Simulation summary

DFT (PBEsol) gives SbSeO [I4/mmm] a cell volume V of 226.1 Å³ and a number of atoms in the cell of 12. DFT (PBEsol) gives CuPt-ordered In2PAs a unit cell volume (hexagonal axes) of 321.5 Å³ and a number of atoms in the cell of 12. DFT (PBEsol) gives MgCrPBr [Pmm2, #25] a cell volume of 97.19 Å³ and a number of formula units Z of 1. r2SCAN meta-GGA gives Tb3Rh3Ga8 [Immm] a unit cell volume of 499.2 Å³ and a number of atoms in the cell of 28. PET-OMat-S (machine-learned potential) gives Ag2Cu3CoSn2 [Pm, #6] a unit-cell volume (Z = 1) of 126.4 Å³. PET-OMAD-S (machine-learned potential) gives TaNbSb2O10 [Pm, #6] a volume of the unit cell of 193.1 Å³, a number of formula units Z of 1 and a volume per atom of 13.80 Å³. HSE06+D3 predicts that RbInTe [Pnma, #62] has a unit cell volume (12 atoms) of 441.5 Å³. HISS gives CuFe2Se4 [C2/m, #12] (remark: doubtful: it relaxed to a cell whose proportions differ from the given one's by over 8%) a unit cell volume of 269.4 Å³, a number of formula units Z of 2 and a volume per atom of 19.24 Å³. HSE06 hybrid DFT predicts that Sr2IrNiO6 [Fm-3m] has a unit-cell volume of 484.8 Å³ and a number of formula units Z of 4. PET-OMat-S (machine-learned potential) gives SrCaIr2Fe2Sn4 [C222, #21] (remark: not the ground state) a unit cell volume (20 atoms) of 444.1 Å³. r2SCAN meta-GGA predicts that Ti2TaZn6 [P6/mmm, #191] has a unit cell volume of 134.6 Å³ and a number of formula units Z of 1. LAK gives LiMgP [P4/nmm] a cell volume V (Z = 2) of 113.2 Å³ and a volume per atom of 18.87 Å³. DFT (PBE) gives CuGaC2O6 [R-3, #148] a unit cell volume (hexagonal axes) of 297.3 Å³ and a number of atoms in the cell of 30. DFT (PBEsol) gives Sc3GaO6 [R-3, #148] a cell volume (hexagonal axes) of 676.1 Å³ and a number of atoms in the cell of 60. r2SCAN meta-GGA gives TiIrO4 [Cmmm, #65] a cell volume V of 127.2 Å³, a number of atoms in the cell of 12 and a volume per atom of 10.60 Å³. r2SCANh predicts that half-Heusler ZrCoBi has a volume of the unit cell of 233.6 Å³ and a number of formula units Z of 4.